BaCa₃S₄ (space group Cmmm) by DFT-r2SCAN → atomic volume 25.7 A^3/atom